Calculated properties

| formula | symmetry | case | method | remark | result |
|---|---|---|---|---|---|
| monoclinic hafnium oxide | - | complex of Ba on the Hf site and Nb on the Hf site (Ba_Hf–Nb_Hf) | HSE06 hybrid DFT | the host may rearrange around Ba_Hf–Nb_Hf(+2); a lower state of Ba_Hf–Nb_Hf(+2) may be missing; the host may rearrange around Ba_Hf(+1); a lower state of Ba_Hf(+1) may be missing | Eb ((Ba_Hf-Nb_Hf)²⁺ formed from Ba_Hf⁺ + Nb_Hf⁺, energy released on pairing) 0.19 eV |
| bixbyite In2O3 | Ia-3 | vacancy of In next to interstitial F | HSE06 hybrid DFT | v_In–F_i(0) can rearrange into a lower defect; the host may rearrange around v_In–F_i(0); v_In–F_i can rearrange into a lower defect; F_i can rearrange into a lower defect | Eb ((V_In-F_i)⁰ formed from V_In⁰ + F_i⁰, energy released on pairing) 1.15 eV |
| β-silicon nitride | - | complex of interstitial O and interstitial O (O_i–O_i) | HSE06 hybrid DFT | O_i–O_i(-4) may not be converged; O_i–O_i can rearrange into a lower defect; the host may rearrange around O_i(-2) | Eb ((O_i-O_i)⁴⁻ formed from O_i²⁻ + O_i²⁻, energy released on pairing) -1.28 eV |
| HfZrO4 (HZO) | Pc | complex of W on the Hf site and interstitial H (W_Hf–H_i), ordered alloy structure | HSE06 hybrid DFT | some electrons of W_Hf–H_i(-3) may be the host's own | Eb ((W_Hf-H_i)³⁻ formed from W_Hf²⁻ + H_i⁻, energy released on pairing) 0.48 eV |
| α-gallium nitride | - | complex of Ca on the Ga site and a vacancy on the N sublattice (Ca_Ga–V_N) | HSE06 hybrid DFT | - | Eb ((Ca_Ga-V_N)²⁺ formed from Ca_Ga⁰ + V_N²⁺, energy released on pairing) 2.30 eV; Eb ((Ca_Ga-V_N)⁺ formed from Ca_Ga⁰ + V_N⁺, energy released on pairing) 1.80 eV; Eb ((Ca_Ga-V_N)⁰ formed from Ca_Ga⁻ + V_N⁺, energy released on pairing) 1.38 eV |
| rhombohedral LaAlO3 | R-3c | Ca on La's site next to Si on Al's site | r2SCAN meta-GGA | - | Eb ((Ca_La-Si_Al)⁰ formed from Ca_La⁻ + Si_Al⁺, energy released on pairing) 0.16 eV |